Simulation summary

| compound | symmetry | theory | result | measured |
|---|---|---|---|---|
| WRu2Ir | P4/mmm | PBEsol+DMFT | γ 7.380 mJ/(mol K²) | - |
| Cu4Te5Se | Pmmn | r²SCAN | E above hull 84 meV/atom; cohesive energy 2.96 eV per atom; N(E_F) 0.58 per eV per atom; γ_bare 13.7 mJ/(mol K²); calculated density 6.72 g/cm^3; formation energy per atom including spin-orbit coupling -0.011 eV per atom | - |
| As2 In1 K2 Na1 | Ibam | r²SCAN+rVV10 | S_vib at 50 K 33.6 J/(mol K); S_vib at 100 K 96.0 J/(mol K); S_vib at 200 K 184.8 J/(mol K); S_vib at 298 K 241.8 J/(mol K); S_vib at 600 K 344.4 J/(mol K); S_vib at 1000 K 420.6 J/(mol K) | - |
| P1 Ti2 | P6̄2m | r²SCAN | E above hull 13 meV/atom; cohesive energy 5.40 eV per atom; N(E_F) 0.90 per eV per atom; γ_bare 6.36 mJ/(mol K²); calculated density 4.77 g/cm^3 | P1 Ti2 (phase not stated): density 4.67 g/cm³ (X-ray) |